{"compound": "CuYOSe", "space_group": "P4/nmm, No. 129", "system": "F at the Se position, in the growth that favours it most", "method": "r²SCAN with HSE06 band edges", "remark": "further charges may be stable", "formation energy with Fermi level at valence band top (charge +1) [eV]": 1.47, "formation energy with Fermi level at valence band top (charge -1) [eV]": 3.66}